First-principles data

Q: What does r2SCAN give for ScAg2In (Fm-3m)?
A: The bulk modulus B is 96 GPa.

Q: What does LDA give for CrCu3 (No. 139)?
A: The bulk modulus B is 172 GPa.

Task: estimate the r²SCAN+rVV10 result for Ba2CaLaSe4 (No. 10).
Answer: bulk modulus B 52 GPa

Q: What does r2SCAN give for InCrS2 (No. 8)?
A: The bulk modulus B is 27 GPa.

Task: estimate the r2SCAN result for tetragonal SiS2 (I-42d).
Answer: bulk modulus B 30 GPa

Task: estimate the r²SCAN+rVV10 result for Hg8Tl (No. 139).
Answer: bulk modulus B 27 GPa

Task: estimate the r2SCAN result for Co3Ir (No. 44).
Answer: bulk modulus B 237 GPa

Task: estimate the r2SCAN result for Sc3RuAu2 (No. 123).
Answer: bulk modulus B 127 GPa

Q: What does r2SCAN give for TiIrZn (P-3m1)?
A: The bulk modulus B is 193 GPa.

Task: estimate the r²SCAN+U result for SnV3O8 (P1).
Answer: bulk modulus B 207 GPa

Task: estimate the r²SCAN+rVV10 result for Ag2GeTe2Se (No. 36).
Answer: bulk modulus B 48 GPa

Task: estimate the r2SCAN result for Pt2CuGa (No. 123).
Answer: bulk modulus B 214 GPa